{"formula": "monoclinic AlCl₃", "sg": "C2/m", "case": "absolute temperature 600 K", "xc": "r²SCAN+rVV10", "median free path (heat carriers) [nm]": 13, "median speed (heat carriers) [km/s]": 2.9, "median lifetime (heat carriers) [ps]": 3.9}
{"formula": "2H-SiC", "case": "absolute temperature 300 K", "xc": "r2SCAN", "median free path (heat carriers) [nm]": 950, "median speed (heat carriers) [km/s]": 7.1, "median lifetime (heat carriers) [ps]": 100}
{"formula": "cubic GaCoMnTa", "sg": "F-43m", "case": "absolute temperature 600 K", "xc": "r2SCAN", "median free path (heat carriers) [nm]": 25, "median speed (heat carriers) [km/s]": 2.9, "median lifetime (heat carriers) [ps]": 7.1}
{"formula": "cubic Ca₈N₄S", "sg": "F-43m", "case": "absolute temperature 300 K", "xc": "r2SCAN", "median free path (heat carriers) [nm]": 33, "median speed (heat carriers) [km/s]": 3.4, "median lifetime (heat carriers) [ps]": 9.0}
{"formula": "hexagonal Al₁₂CaO₁₉", "sg": "P6₃mc", "case": "absolute temperature 600 K", "xc": "r2SCAN", "median free path (heat carriers) [nm]": 1.0, "median speed (heat carriers) [km/s]": 2.5, "median lifetime (heat carriers) [ps]": 0.42}
{"formula": "BaTb2O4", "sg": "Pnma", "case": "at 300 K", "xc": "r2SCAN", "median free path (heat carriers) [nm]": 34, "median speed (heat carriers) [km/s]": 2.5, "median lifetime (heat carriers) [ps]": 13}
{"formula": "tetragonal Al₂CuAgSe₄", "sg": "I-42m", "case": "absolute temperature 300 K", "xc": "r2SCAN", "median free path (heat carriers) [nm]": 25, "median speed (heat carriers) [km/s]": 2.1, "median lifetime (heat carriers) [ps]": 11}
{"formula": "trigonal InSiS₃", "sg": "P-31m", "case": "absolute temperature 300 K", "xc": "r²SCAN+rVV10", "median free path (heat carriers) [nm]": 91, "median speed (heat carriers) [km/s]": 3.1, "median lifetime (heat carriers) [ps]": 27}